DFT results

- NbV2B (#63): r²SCAN Nb 4d electron count per atom (filled states) 4.3, occupied Nb 4d band center relative to the Fermi level -1.96 eV, V 3d electron count per atom (filled states) 3.8, occupied V 3d band center relative to the Fermi level -1.56 eV, B 2p electron count per atom (filled states) 2.7, occupied B 2p band center relative to the Fermi level -2.81 eV